DFT results

Formula & Functional & Remark & Electron barrier [eV] & Hole barrier [eV] \\
\hline
film of LaPd5 on F-terminated diamond(110) & r2SCAN with HSE06 band edges & this method failed its lab check & 0.25 & 5.05 \\
film of Hf2Pd on AlN(000-1) & r2SCAN with HSE06 band edges & this method failed its lab check & 1.88 & 3.73 \\